{"formula": "Ca2PdAl3", "sg": "P6_3/mmc", "xc": "DFT-r2SCAN", "hyperbolic bandwidth [eV]": 0.00, "mean ε2 over 800–2500 nm (interband only, no Drude term)": 34}
{"formula": "Ni9SnSi2", "sg": "P4/mmm", "xc": "DFT-r2SCAN", "hyperbolic bandwidth [eV]": 0.00, "mean ε2 over 800–2500 nm (interband only, no Drude term)": 61}
{"formula": "LaGaSi", "sg": "P63/mmc", "xc": "DFT-r2SCAN", "hyperbolic bandwidth [eV]": 0.00, "mean ε2 over 800–2500 nm (interband only, no Drude term)": 37}
{"formula": "YRh2Zn10", "sg": "Fmmm", "xc": "DFT-r2SCAN", "hyperbolic bandwidth [eV]": 0.00, "mean ε2 over 800–2500 nm (interband only, no Drude term)": 49}
{"formula": "Ca3Pd4", "sg": "R-3", "xc": "DFT-r2SCAN", "hyperbolic bandwidth [eV]": 0.00, "mean ε2 over 800–2500 nm (interband only, no Drude term)": 31}
{"formula": "CaCu2Sn", "sg": "P6_3/mmc", "xc": "DFT-r2SCAN", "hyperbolic bandwidth [eV]": 0.36, "mean ε2 over 800–2500 nm (interband only, no Drude term)": 18}
{"formula": "WRh2Pd4", "sg": "C2/m", "xc": "DFT-r2SCAN", "hyperbolic bandwidth [eV]": 0.00, "mean ε2 over 800–2500 nm (interband only, no Drude term)": 78}
{"formula": "Ni2IrInB", "sg": "P4/mmm", "xc": "DFT-r2SCAN", "hyperbolic bandwidth [eV]": 0.00, "mean ε2 over 800–2500 nm (interband only, no Drude term)": 25}
{"formula": "Ag2AuGa2", "sg": "C2/c", "xc": "DFT-r2SCAN", "hyperbolic bandwidth [eV]": 0.00, "mean ε2 over 800–2500 nm (interband only, no Drude term)": 55}
{"formula": "Ca2Au2Bi", "sg": "P4/mbm", "xc": "r2SCAN+rVV10", "hyperbolic bandwidth [eV]": 0.00, "mean ε2 over 800–2500 nm (interband only, no Drude term)": 17}
{"formula": "ZrAg4", "sg": "I4/m", "xc": "DFT-r2SCAN", "hyperbolic bandwidth [eV]": 0.00, "mean ε2 over 800–2500 nm (interband only, no Drude term)": 32}
{"formula": "Pt2CuIn4", "sg": "R-3m", "xc": "DFT-r2SCAN", "hyperbolic bandwidth [eV]": 0.00, "mean ε2 over 800–2500 nm (interband only, no Drude term)": 36}
{"formula": "Ti8FeAg3", "sg": "P4/mmm", "xc": "DFT-r2SCAN", "hyperbolic bandwidth [eV]": 0.00, "mean ε2 over 800–2500 nm (interband only, no Drude term)": 35}
{"formula": "BaPtAl9", "sg": "P63/mmc", "xc": "DFT-r2SCAN", "hyperbolic bandwidth [eV]": 0.00, "mean ε2 over 800–2500 nm (interband only, no Drude term)": 55}
{"formula": "Mg3Pt12Sb", "sg": "P4/mmm", "xc": "DFT-r2SCAN", "hyperbolic bandwidth [eV]": 0.00, "mean ε2 over 800–2500 nm (interband only, no Drude term)": 38}
{"formula": "ScZrPd", "sg": "P4mm", "xc": "DFT-r2SCAN", "hyperbolic bandwidth [eV]": 0.00, "mean ε2 over 800–2500 nm (interband only, no Drude term)": 43}
{"formula": "Y12Cu5In", "sg": "Immm", "xc": "DFT-r2SCAN", "hyperbolic bandwidth [eV]": 0.00, "mean ε2 over 800–2500 nm (interband only, no Drude term)": 40}
{"formula": "Sc8C3O4N", "sg": "R-3m", "xc": "DFT-r2SCAN", "hyperbolic bandwidth [eV]": 0.00, "mean ε2 over 800–2500 nm (interband only, no Drude term)": 0.40}
{"formula": "Au2ZnAl", "sg": "P4mm", "xc": "DFT-r2SCAN", "hyperbolic bandwidth [eV]": 0.00, "mean ε2 over 800–2500 nm (interband only, no Drude term)": 28}
{"formula": "Zr4P3S", "sg": "R-3m", "xc": "DFT-r2SCAN", "hyperbolic bandwidth [eV]": 0.00, "mean ε2 over 800–2500 nm (interband only, no Drude term)": 27}
{"formula": "Sr2Ru2Rh3B4", "sg": "Fmmm", "xc": "DFT-r2SCAN", "hyperbolic bandwidth [eV]": 0.00, "mean ε2 over 800–2500 nm (interband only, no Drude term)": 25}